First-principles data

We ran r²SCAN+rVV10 on Br8 Mg3 Zn1 (space group R-3m, No. 166) and found that its first-neighbor distance r(Zn–Br) is 2.63 Å and its first-neighbor distance r(Mg–Br) is 2.66 Å. When Pd1 Te4 V2 (space group I4$_1$/amd, No. 141) is calculated with r²SCAN+rVV10, the first-neighbor distance r(Pd–Te) is 2.62 Å and the first-neighbor distance r(V–Te) is 2.75 Å. We ran r2SCAN on Ga2 In1 Ru1 Sc4 (space group R-3m, No. 166) and found that its first-neighbor distance r(Sc–Ru) is 2.72 Å, its first-neighbor distance r(Sc–Ga) is 2.79 Å and its first-neighbor distance r(Sc–In) is 2.97 Å. We ran r²SCAN+rVV10 on Sc1 Se1 (space group Cmcm, No. 63) and found that its first-neighbor distance r(Sc–Se) is 2.69 Å.